DFT results

## La2MgNiO6 (#148)
r2SCAN results
nearest neighbours (Ni–O): 1.87 Å
nearest neighbours (Mg–O): 2.02 Å
nearest neighbours (La–O): 2.46 Å

## TlAgSe (#129)
r2SCAN results
density: 8.37 g/cm³
energy above competing phases: -11 meV/atom
cohesive energy: 2.81 eV/atom
experimental value: TlAgSe (TiNiSi type, Pnma): density 8.93 g/cm³ (X-ray diffraction)

## CsTaMoO6 (#74)
r2SCAN results
electrons per atom (filled shells, Cs 5p): 6.0
band centre from the valence band top (filled shells, Cs 5p): -6.20 eV
electrons per atom (filled shells, Ta 5d): 2.3
band centre from the valence band top (filled shells, Ta 5d): -3.31 eV
electrons per atom (filled shells, Mo 4d): 3.3
band centre from the valence band top (filled shells, Mo 4d): -4.11 eV

## koettigite (Zn3(AsO4)2·8H2O), at a temperature of 300 K
r2SCAN+rVV10 results
median speed (heat carriers): 2.7 km/s
median lifetime (heat carriers): 6.5 ps

## Sc2Te3 (#12)
r2SCAN+rVV10 results
electron density of states mass: 0.79 m_e
effective density of conduction states at 300 K: 1.8e+19 per cm³
distance to the next conduction band: 0.48 eV
hole mass: 0.31 m_e
hole density of states mass: 0.46 m_e
effective density of valence states at 300 K: 7.8e+18 per cm³

## Pb6S2Se3Te (#12), P_S defect, 12.5% P doping
HSE06 results
calculated widest gap near the Fermi level: 0.709 eV
calculated gap between filled and empty levels: 0.000 eV

## Lu2ZrO5 (#63), Lu_i defect, in the growth limit that most favours this defect
r2SCAN with HSE06 band edges results
formation energy with Fermi level in mid gap: -1.78 eV

## GdCoAl4 (Cmcm)
PET-OMat-S (machine-learned potential) results
volume: 17 Å³ per atom